{"formula": "intermetallic Ni₄AgIn", "sg": "F4̄3m, No. 216", "xc": "DFT (r2SCAN)", "absorptive part of the interband relative permittivity at 0.5 eV": 79, "absorptive part of the interband relative permittivity at 0.75 eV": 43, "absorptive part of the interband relative permittivity at 1 eV": 28, "absorptive part of the interband relative permittivity at 1.25 eV": 28, "absorptive part of the interband relative permittivity at 1.5 eV": 22, "absorptive part of the interband relative permittivity at 2 eV": 16}
{"formula": "BiTaO4", "sg": "Pnc2", "xc": "DFT (r2SCAN)", "effective mass of electrons [m_e]": 1.90}
{"formula": "intermetallic Pt₇In", "sg": "Fm3̄m, No. 225", "case": "on the lattice of Hg7In", "xc": "DFT-PBEsol", "electronic density of states near the Fermi level (within about 0.2 eV) [states/eV per atom]": 2.133, "c11 [GPa]": -14.55, "c12 [GPa]": -19.34, "c44 [GPa]": -17.45}
{"formula": "K4Os2OCl10", "sg": "I4/mmm", "xc": "r2SCAN+rVV10", "oxygen electric field gradient (EFG) asymmetry parameter": 0.00}